When tetragonal La2Pd3IrGe4 (space group P4mm) is calculated with PBE, the unit cell volume is 196.7 Å³ and the number of atoms in the cell is 10.

When tetragonal Mg3BN3 (space group P4/mmm) is calculated with r2SCAN, the cell volume V is 74.30 Å³ and the number of formula units Z is 1.

When trigonal In2NP (space group P3m1) is calculated with PET-OMat-S (machine-learned potential), the cell volume V (4 atoms) is 84.12 Å³ and the volume per atom is 21.03 Å³.

We ran r2SCAN on tetragonal Ba2MoO4 (space group I4/mmm) and found that its unit cell volume is 219.7 Å³ and its number of atoms in the cell is 14.

We ran LDA on CaZn2SiAs (space group I4mm) and found that its unit-cell volume is 180.2 Å³ and its number of atoms in the cell is 10.

We ran r2SCAN on Ni5Si3 (space group P63/mcm) and found that its cell volume is 177.9 Å³ and its number of atoms in the cell is 16.

When rhombohedral VRh3 (space group R-3m) is calculated with MS-PBEl, the unit cell volume (hexagonal axes, Z = 3) is 160.9 Å³.

We ran PET-MAD-S 1.6 (machine-learned potential) on cubic Ca2AgSb (space group Fm-3m) and found that its volume of the conventional unit cell is 429.2 Å³, its number of atoms in the cell is 16 and its volume per atom is 26.83 Å³.

When hexagonal-diamond Ge (space group P63/mmc) is calculated with SevenNet-l3i5 (machine-learned potential), the unit cell volume is 95.57 Å³ and the number of atoms in the cell is 4.

When monoclinic Fe4Co (space group C2/m) is calculated with EAM (force field), the cell volume (Z = 2) is 115.8 Å³.

When monoclinic MgZn5CdO7 (space group Cm) is calculated with r2SCAN, the unit cell volume is 345.4 Å³ and the number of formula units Z is 2.

When Th2Zn17-type Dy2Zn17 is calculated with r2SCAN, the volume of the unit cell (hexagonal axes, 57 atoms) is 878.4 Å³ and the volume per atom is 15.41 Å³.

We ran r2SCAN+rVV10 on CrSiSe3 (space group R-3) and found that its unit cell volume (hexagonal axes, Z = 6) is 661.8 Å³.

When Zn3HgS2Se2 (space group R3m) is calculated with PBEsol, the cell volume V (hexagonal axes, 24 atoms) is 534.0 Å³.

We ran HSE06 on Ti4ReCo (space group Cmmm) and found that its conventional cell volume is 178.3 Å³ and its number of formula units Z is 2.

We ran r2SCAN+rVV10 on trigonal NdPb4Sb4 (space group P3m1) and found that its unit-cell volume (Z = 1) is 295.1 Å³ and its volume per atom is 32.79 Å³.